DFT results

BaFe2Si2O7 (P21/c)
functional: r2SCAN+U
avg. Bader vol. (Ba): 24.9 Å³
avg. Bader vol. (Fe): 11.5 Å³
avg. Bader vol. (Si): 2.8 Å³
avg. Bader vol. (O): 15.5 Å³

SnAlAu$_{4}$Cu$_{2}$ (No. 166)
functional: r2SCAN meta-GGA
density of states at the Fermi level: 0.25 per eV per atom

P$_{2}$TeSe$_{6}$ (No. 146)
functional: r2SCAN and r2SCAN+rVV10
largest component of the Pockels tensor: 6.09 pm/V
maximum electro-optic figure of merit n³r: 162 pm/V
maximum electro-optic figure of merit n³r/ε (ε along the field): 13.7 pm/V

Ni$_{6}$Y$_{12}$Sb (No. 204)
functional: r2SCAN meta-GGA
Ni local moment: 0.05 μ_B

MgIr2Ge (Cmcm)
functional: r2SCAN meta-GGA
imaginary part of the dielectric constant due to interband transitions at 0.5 eV: 78
imaginary part of the dielectric constant due to interband transitions at 0.75 eV: 31
imaginary part of the dielectric constant due to interband transitions at 1 eV: 19
imaginary part of the dielectric constant due to interband transitions at 1.25 eV: 12
imaginary part of the dielectric constant due to interband transitions at 1.5 eV: 17
imaginary part of the dielectric constant due to interband transitions at 2 eV: 16

Al$_{2}$Pt$_{2}$La (No. 129)
functional: r2SCAN meta-GGA
reflectance at 450 nm: 49 %
reflectance at 550 nm: 51 %
reflectance at 633 nm: 61 %
reflectance at 650 nm: 62 %

CrMg$_{2}$SbO$_{6}$ (No. 11)
functional: r2SCAN + SOC
m$_{orb}$(Cr) for M ∥ b: -0.029 μ_B

BaAu5In2 (Immm)
functional: r2SCAN meta-GGA
imaginary part of the dielectric constant due to interband transitions at 0.5 eV: 68
imaginary part of the dielectric constant due to interband transitions at 0.75 eV: 49
imaginary part of the dielectric constant due to interband transitions at 1 eV: 28
imaginary part of the dielectric constant due to interband transitions at 1.25 eV: 25
imaginary part of the dielectric constant due to interband transitions at 1.5 eV: 23
imaginary part of the dielectric constant due to interband transitions at 2 eV: 20

TaN (11$\bar{2}$0) [P$\bar{6}$m2] on top of Ti$_{3}$Al (0001) [P6$_{3}$/mmc]
functional: r2SCAN+rVV10
work of separation: 4.83 J/m²
minimum interfacial distance: 2.21 Å
V$_{CPD}$: 0.280 eV

chalcopyrite GaCuSe$_{2}$, selenium vacancy (V$_\text{Se}$)
functional: r2SCAN with HSE06 band edges
no. of unpaired e⁻ (charge +2): 0.00
no. of unpaired e⁻ (charge 0): 0.00
no. of unpaired e⁻ (charge -1): 1
no. of unpaired e⁻ (charge -2): 0.00

NpBaNa$_{2}$F$_{8}$ (No. 119)
functional: r2SCAN meta-GGA
μ_0M_s: 0.19 T

Pd6Si2B (P-62m)
functional: r2SCAN meta-GGA
free-carrier plasma energy without interband screening: 5.40 eV
minimum Drude plasma frequency over polarization directions: 5.03 eV
first (lowest) plasmon energy: 15.38 eV
solar energy absorption of an opaque layer: 45 %
T$_{vis}$ of a 10 nm film: 25 %
width of the hyperbolic region: 0.00 eV

diamond-cubic Ge (No. 227), electrons
functional: r2SCAN + SOC
remark: The undoped crystal's own electrons and holes change the coefficient by 10 μV/K or more up to 10¹⁸ per cm³ at 600 K and up to 10¹⁹ at 900 K, and the second set's often at heavier doping and lower temperature too. Those values hang on the gap, and on giving electrons and holes the same relaxation time. r2SCAN usually makes a gap too narrow. HSE06 gives these bands a gap of 0.69 eV
maximum S²σ/τ at 600 K for abs(S) ≥ 100 μV/K: 40 ×10¹⁰ W/(m K² s)
maximum S²σ/τ at 900 K for abs(S) ≥ 100 μV/K: 100 ×10¹⁰ W/(m K² s)

Ta$_{6}$S (No. 15)
functional: r2SCAN meta-GGA
vibrational Helmholtz free energy at 50 K: 29 meV atom⁻¹
vibrational Helmholtz free energy at 100 K: 25 meV atom⁻¹
vibrational Helmholtz free energy at 200 K: 5 meV atom⁻¹
vibrational Helmholtz free energy at 298 K: -27 meV atom⁻¹
vibrational Helmholtz free energy at 600 K: -166 meV atom⁻¹
vibrational Helmholtz free energy at 1000 K: -409 meV atom⁻¹

BaCaTc2O8 (P-3m1)
functional: r2SCAN meta-GGA
electron effective mass m*: 6.00 mₑ

ReO$_{3}$ on a GaN (10$\bar{1}$0) substrate
functional: r2SCAN meta-GGA
interface energy: -1.13 J/m²

fluorite CaF$_{2}$, calcium-site sodium complexed with calcium-site yttrium (Na$_\text{Ca}$–Y$_\text{Ca}$)
functional: HSE06 hybrid DFT
(+/0) charge transition level above the VBM: 0.84 eV
(+/0) charge transition level below the CBM: 8.61 eV

Ca2ZnWO6 (R3)
functional: mTASK
theoretical VBM–CBM gap: 4.10 eV

Al (111) [Fm$\bar{3}$m] on top of Ru$_{7}$B$_{3}$ (0001) [P6$_{3}$mc]
functional: r2SCAN+rVV10
work of separation: 4.93 J/m²
minimum interfacial distance: 2.42 Å
V$_{CPD}$: -0.575 eV

tetragonal SnO
functional: r2SCAN+rVV10
volumetric mass density: 6.52 g/cm^3
decomposition energy ΔE$_{d}$ (compound minus competing phases): 39 meV atom⁻¹
crystal binding energy relative to isolated atoms: 4.58 eV atom⁻¹
density of states at the Fermi level: 0.02 per eV per atom
lab value: density = 6.446 g/cm³ (tetragonal), cohesive energy = 833 kJ/mol (heats of formation)

BaGe$_{6}$N$_{8}$ (No. 44)
functional: r2SCAN meta-GGA
peak center of the strongest Raman line: 593 cm^-1
percentage contribution of the strongest mode to the total integrated Raman intensity: 21
Raman scattering efficiency of the most intense mode: 130 ×10⁻⁹ per cm per sr
Raman efficiency (total): 610 ×10⁻⁹ per cm per sr
directionally averaged high-frequency permittivity: 5.12

ScCu3Zn6 (P21/c)
functional: r2SCAN meta-GGA
density of states at the Fermi level: 0.34 per eV per atom

β-YF$_{3}$
functional: r2SCAN meta-GGA
per-axis rms displacement of Y atoms from equilibrium at 0 K: 0.035 Å
per-axis rms displacement of F atoms from equilibrium at 0 K: 0.059 Å

ordered Mg$_{0.5}$Hg$_{0.5}$Se (No. 122), temperature: 300, grain: 20
functional: DFT (PBEsol)
κ$_{L}$ along the c axis at 300 K from the phonon BTE with PBEsol: 0.88 W m-1 K-1